Computed values

formula	symmetry	functional	mean on site force constant (Lu) [N/m]	mean on site force constant (Hf) [N/m]	mean on site force constant (O) [N/m]
monoclinic Lu2Hf2O7	No. 12	r²SCAN	249	517	217